DFT results

When CrPd15Sb4 in P4/mmm is calculated with r²SCAN, the conventional cell volume is 319.8 Å³ and the number of atoms in the cell is 20.
When B2 IrAl in Pm-3m is calculated with revTPSS, the unit cell volume is 26.73 Å³, the number of atoms in the cell is 2 and the volume per atom is 13.36 Å³.
We ran GGA-PBEsol on La4O3Te3 in No. 10 and found that its volume of the conventional unit cell (Z = 1) is 249.1 Å³ and its volume per atom is 24.91 Å³.
When EuZrO2S in P4/mmm is calculated with GGA-PBEsol, the conventional cell volume (Z = 1) is 86.00 Å³ and the volume per atom is 17.20 Å³.
When MgHgSe2 in No. 115 is calculated with DFT-LDA, the cell volume (4 atoms) is 107.6 Å³.
We ran r²SCAN on SiO2 in P6422 and found that its cell volume V is 122.8 Å³ and its number of formula units Z is 3.
When SbScSe2Te in No. 160 is calculated with DFT-LDA, the volume of the conventional unit cell (hexagonal axes, 15 atoms) is 385.3 Å³.
We ran r²SCAN on C36 Laves phase HfZn2 and found that its unit cell volume is 386.9 Å³ and its number of formula units Z is 8.
We ran SCC-DFTB (tight binding) on Si in No. 139 (remark: doubtful: it relaxed to a cell whose proportions differ from the given one's by over 8%) and found that its unit cell volume (2 atoms) is 33.58 Å³.
When BaAuSn3 in No. 107 is calculated with GGA-PBE, the volume of the conventional unit cell is 294.0 Å³ and the number of atoms in the cell is 10.
We ran PET-OMat-S (machine-learned potential) on Fe2In3GaSe8 in C2 and found that its unit cell volume is 772.1 Å³, its number of atoms in the cell is 28 and its volume per atom is 27.57 Å³.
We ran ωB97X on Cd2SiGeN4 in No. 82 and found that its cell volume V is 199.2 Å³ and its number of atoms in the cell is 16.
When Hf2ZrTiO8 in No. 82 is calculated with PET-MAD-S 1.6+D3(BJ) (machine-learned potential), the conventional cell volume (24 atoms) is 260.5 Å³.
When GaBN2 in No. 25 is calculated with rev-vdW-DF2, the unit cell volume (8 atoms) is 91.26 Å³.
We ran r²SCAN on CaLuTeSe in No. 160 and found that its volume of the conventional unit cell (hexagonal axes) is 317.7 Å³ and its number of formula units Z is 3.
We ran r²SCAN+D4 on YCI in No. 12 and found that its unit cell volume is 298.7 Å³, its number of formula units Z is 4 and its volume per atom is 24.89 Å³.
We ran r²SCAN+rVV10 on LuAcS3 in Cmcm and found that its unit cell volume is 489.4 Å³ and its number of atoms in the cell is 20.
When BaPbO3 in No. 167 is calculated with r²SCAN, the cell volume V (hexagonal axes, 30 atoms) is 473.7 Å³.
When V2MnAl in No. 131 is calculated with r²SCAN, the cell volume (8 atoms) is 101.0 Å³.
When BaIn2O4 in No. 173 is calculated with r²SCAN, the conventional cell volume is 1035 Å³, the number of formula units Z is 8 and the volume per atom is 18.49 Å³.
When CrTi3ZrN5 in No. 107 is calculated with PET-OMat-S (machine-learned potential), the cell volume V (20 atoms) is 202.0 Å³.
When WIr2Ag in No. 123 is calculated with GGA-PBEsol, the unit-cell volume is 60.40 Å³ and the number of formula units Z is 1.
When YNiCuZn in No. 160 is calculated with GGA-PBEsol, the unit cell volume (hexagonal axes, Z = 3) is 197.2 Å³.
When AgGe2P3 in Cm is calculated with r²SCAN, the cell volume (12 atoms) is 250.8 Å³.
We ran GGA-PBEsol on ZrWN in No. 157 and found that its unit cell volume (Z = 3) is 121.3 Å³ and its volume per atom is 13.48 Å³.
When UNi2Al3 in No. 191 is calculated with r²SCAN, the unit cell volume is 93.96 Å³, the number of formula units Z is 1 and the volume per atom is 15.66 Å³.
We ran r²SCAN on MnPd4Au3 in No. 139 and found that its conventional cell volume (Z = 2) is 253.4 Å³.
We ran r²SCAN on Ti2ZnGa in No. 123 and found that its unit-cell volume is 61.16 Å³, its number of formula units Z is 1 and its volume per atom is 15.29 Å³.
We ran r²SCAN on Zn3Mo2O9 in P21/m and found that its cell volume (28 atoms) is 409.6 Å³.
We ran GGA-PBEsol on Ni3Cu3Ga2 in No. 47 and found that its unit cell volume (Z = 1) is 91.28 Å³.
When LiYPtGe in F-43m is calculated with GGA-PBE, the volume of the conventional unit cell is 279.8 Å³ and the number of atoms in the cell is 16.
We ran DFT-LDA on W2Te in P-3m1 and found that its volume of the conventional unit cell (Z = 3) is 158.7 Å³ and its volume per atom is 17.63 Å³.